CaY3In2 (Pmma) by DFT-r2SCAN → E_above_hull 0.0 meV/atom, crystal binding energy relative to isolated atoms 3.71 eV/atom, total DOS at the Fermi energy 0.45 per eV per atom, bare linear specific-heat coefficient γ_b 6.36 mJ/(mol K²), calculated density 5.16 g/cm3
CaLaCuFeO6 (Pc) by r2SCAN+U → E_above_hull 47 meV/atom, total DOS at the Fermi energy 0.15 per eV per atom, bare linear specific-heat coefficient γ_b 3.5 mJ/(mol K²), calculated density 5.83 g/cm3
K3NiOs2O9 (P-3m1) by r2SCAN+U → E_above_hull 39 meV/atom, total DOS at the Fermi energy 0.17 per eV per atom, bare linear specific-heat coefficient γ_b 6.1 mJ/(mol K²), calculated density 6.47 g/cm3, ΔE_f with SOC -1.505 eV/atom
V5B2As (I4/mcm) by DFT-r2SCAN → E_above_hull 0.0 meV/atom, crystal binding energy relative to isolated atoms 5.60 eV/atom, total DOS at the Fermi energy 0.33 per eV per atom, bare linear specific-heat coefficient γ_b 6.16 mJ/(mol K²), calculated density 6.51 g/cm3
LaIr5Si2 (Immm) by DFT-r2SCAN → E_above_hull 52 meV/atom, crystal binding energy relative to isolated atoms 6.84 eV/atom, total DOS at the Fermi energy 0.66 per eV per atom, bare linear specific-heat coefficient γ_b 12.48 mJ/(mol K²), calculated density 14.77 g/cm3, ΔE_f with SOC -0.720 eV/atom
BaZn2Al5 (Immm) by DFT-r2SCAN → E_above_hull 33 meV/atom, crystal binding energy relative to isolated atoms 3.04 eV/atom, total DOS at the Fermi energy 0.24 per eV per atom, bare linear specific-heat coefficient γ_b 4.56 mJ/(mol K²), calculated density 4.19 g/cm3
K2Ni2US4 (C2/m) by DFT-r2SCAN → E_above_hull 38 meV/atom, crystal binding energy relative to isolated atoms 4.40 eV/atom, total DOS at the Fermi energy 0.43 per eV per atom, bare linear specific-heat coefficient γ_b 9.09 mJ/(mol K²), calculated density 4.87 g/cm3, ΔE_f with SOC -1.266 eV/atom
Cr3FeAl2 (P4mm) by DFT-r2SCAN → E_above_hull 130 meV/atom, crystal binding energy relative to isolated atoms 3.77 eV/atom, total DOS at the Fermi energy 0.40 per eV per atom, bare linear specific-heat coefficient γ_b 5.70 mJ/(mol K²), calculated density 5.61 g/cm3
Ti3InN (C2/m) by DFT-r2SCAN → E_above_hull 58 meV/atom, crystal binding energy relative to isolated atoms 5.19 eV/atom, total DOS at the Fermi energy 0.60 per eV per atom, bare linear specific-heat coefficient γ_b 7.15 mJ/(mol K²), calculated density 6.03 g/cm3; vs experiment: Ti3InN (cubic, Pm-3m): density = 6.15 g/cm³ (X-ray density)
Y4AuC2Bi (P-6m2) by DFT-r2SCAN → E_above_hull 70 meV/atom, crystal binding energy relative to isolated atoms 5.36 eV/atom, total DOS at the Fermi energy 0.40 per eV per atom, bare linear specific-heat coefficient γ_b 7.52 mJ/(mol K²), calculated density 7.49 g/cm3, ΔE_f with SOC -0.679 eV/atom
Ca2Pd3Al4Si (P-4m2) by DFT-r2SCAN → E_above_hull 112 meV/atom, crystal binding energy relative to isolated atoms 4.23 eV/atom, total DOS at the Fermi energy 0.42 per eV per atom, bare linear specific-heat coefficient γ_b 9.9 mJ/(mol K²), calculated density 4.74 g/cm3
CrRu (P63/mmc) by DFT-r2SCAN → E_above_hull 205 meV/atom, crystal binding energy relative to isolated atoms 4.69 eV/atom, total DOS at the Fermi energy 0.64 per eV per atom, bare linear specific-heat coefficient γ_b 3.02 mJ/(mol K²), calculated density 10.12 g/cm3
Zr6VSb2 (P-62m) by DFT-r2SCAN → E_above_hull 18 meV/atom, crystal binding energy relative to isolated atoms 5.37 eV/atom, total DOS at the Fermi energy 0.76 per eV per atom, bare linear specific-heat coefficient γ_b 16.20 mJ/(mol K²), calculated density 7.06 g/cm3, ΔE_f with SOC -0.495 eV/atom
NdAsS (Pnma) by DFT-r2SCAN → E_above_hull 0.0 meV/atom, total DOS at the Fermi energy 0.005 per eV per atom, bare linear specific-heat coefficient γ_b 0.033 mJ/(mol K²), calculated density 6.11 g/cm3
LaAg8Al4 (I4/mmm) by DFT-r2SCAN → E_above_hull 0.0 meV/atom, crystal binding energy relative to isolated atoms 3.39 eV/atom, total DOS at the Fermi energy 0.36 per eV per atom, bare linear specific-heat coefficient γ_b 10.9 mJ/(mol K²), calculated density 7.83 g/cm3
LiNpHfS4 (Imma) by DFT-r2SCAN → E_above_hull 35 meV/atom, crystal binding energy relative to isolated atoms 5.32 eV/atom, total DOS at the Fermi energy 0.04 per eV per atom, bare linear specific-heat coefficient γ_b 0.63 mJ/(mol K²), calculated density 5.45 g/cm3, ΔE_f with SOC -1.849 eV/atom
AgCuPd2F8 (C2/m) by r2SCAN+U → E_above_hull 72 meV/atom, total DOS at the Fermi energy 0.48 per eV per atom, bare linear specific-heat coefficient γ_b 13.6 mJ/(mol K²), calculated density 5.47 g/cm3
LaCoRh2Ga4 (R-3m) by DFT-r2SCAN → E_above_hull 75 meV/atom, crystal binding energy relative to isolated atoms 4.48 eV/atom, total DOS at the Fermi energy 0.43 per eV per atom, bare linear specific-heat coefficient γ_b 8.08 mJ/(mol K²), calculated density 8.38 g/cm3
Nb4W3Mo4 (C2/m) by DFT-r2SCAN → E_above_hull 41 meV/atom, crystal binding energy relative to isolated atoms 6.63 eV/atom, total DOS at the Fermi energy 0.46 per eV per atom, bare linear specific-heat coefficient γ_b 11.9 mJ/(mol K²), calculated density 12 g/cm3, ΔE_f with SOC -0.067 eV/atom
MgZn6Ga2 (Immm) by DFT-r2SCAN → E_above_hull 101 meV/atom, crystal binding energy relative to isolated atoms 1.76 eV/atom, total DOS at the Fermi energy 0.30 per eV per atom, bare linear specific-heat coefficient γ_b 6.30 mJ/(mol K²), calculated density 6.33 g/cm3
MgIrIn4 (I4/mcm) by DFT-r2SCAN → E_above_hull 0.0 meV/atom, crystal binding energy relative to isolated atoms 3.33 eV/atom, total DOS at the Fermi energy 0.40 per eV per atom, bare linear specific-heat coefficient γ_b 5.64 mJ/(mol K²), calculated density 8.63 g/cm3, ΔE_f with SOC -0.251 eV/atom
Cr4Ga (I4/m) by DFT-r2SCAN → E_above_hull 0.0 meV/atom, crystal binding energy relative to isolated atoms 3.42 eV/atom, total DOS at the Fermi energy 0.04 per eV per atom, bare linear specific-heat coefficient γ_b 0.45 mJ/(mol K²), calculated density 6.96 g/cm3
ScTi2Co2 (P4/mbm) by DFT-r2SCAN → E_above_hull 192 meV/atom, crystal binding energy relative to isolated atoms 4.70 eV/atom, total DOS at the Fermi energy 0.88 per eV per atom, bare linear specific-heat coefficient γ_b 10.35 mJ/(mol K²), calculated density 5.68 g/cm3
K6Au2HgO (C2/m) by DFT-r2SCAN → E_above_hull 36 meV/atom, crystal binding energy relative to isolated atoms 2.04 eV/atom, total DOS at the Fermi energy 0.31 per eV per atom, bare linear specific-heat coefficient γ_b 7.3 mJ/(mol K²), calculated density 4.13 g/cm3, ΔE_f with SOC -0.506 eV/atom
Y2NbRh5Zn2 (P4/mbm) by DFT-r2SCAN → E_above_hull 37 meV/atom, crystal binding energy relative to isolated atoms 5.15 eV/atom, total DOS at the Fermi energy 0.36 per eV per atom, bare linear specific-heat coefficient γ_b 8.6 mJ/(mol K²), calculated density 9.11 g/cm3
Sr2ScPd4Sn3 (P-4m2) by DFT-r2SCAN → E_above_hull 48 meV/atom, crystal binding energy relative to isolated atoms 4.17 eV/atom, total DOS at the Fermi energy 0.46 per eV per atom, bare linear specific-heat coefficient γ_b 10.7 mJ/(mol K²), calculated density 7.18 g/cm3, ΔE_f with SOC -0.788 eV/atom
NiCr2S4 (Fd-3m) by DFT-r2SCAN → E_above_hull 11 meV/atom, crystal binding energy relative to isolated atoms 4.24 eV/atom, total DOS at the Fermi energy 0.62 per eV per atom, bare linear specific-heat coefficient γ_b 10.15 mJ/(mol K²), calculated density 4.11 g/cm3
AgI2Br4 (P1) by r2SCAN+rVV10 → E_above_hull 59 meV/atom, crystal binding energy relative to isolated atoms 1.83 eV/atom, total DOS at the Fermi energy 0.28 per eV per atom, bare linear specific-heat coefficient γ_b 4.55 mJ/(mol K²), calculated density 5.01 g/cm3, ΔE_f with SOC -0.121 eV/atom
In2Ga7Sn (Cmmm) by DFT-r2SCAN → E_above_hull 129 meV/atom, crystal binding energy relative to isolated atoms 2.66 eV/atom, total DOS at the Fermi energy 0.39 per eV per atom, bare linear specific-heat coefficient γ_b 9.3 mJ/(mol K²), calculated density 6.32 g/cm3, ΔE_f with SOC 0.130 eV/atom
V2Co9Ga (P4/mmm) by DFT-r2SCAN → E_above_hull 107 meV/atom, crystal binding energy relative to isolated atoms 4.59 eV/atom, total DOS at the Fermi energy 0.73 per eV per atom, bare linear specific-heat coefficient γ_b 20.5 mJ/(mol K²), calculated density 8.80 g/cm3
Sn6SbSe3S2 (C2/m) by r2SCAN+rVV10 → E_above_hull 87 meV/atom, crystal binding energy relative to isolated atoms 3.48 eV/atom, total DOS at the Fermi energy 0.27 per eV per atom, bare linear specific-heat coefficient γ_b 7.7 mJ/(mol K²), calculated density 5.99 g/cm3, ΔE_f with SOC -0.320 eV/atom
LaNiCuGa (R3m) by DFT-r2SCAN → E_above_hull 42 meV/atom, crystal binding energy relative to isolated atoms 4.26 eV/atom, total DOS at the Fermi energy 0.66 per eV per atom, bare linear specific-heat coefficient γ_b 6.28 mJ/(mol K²), calculated density 7.26 g/cm3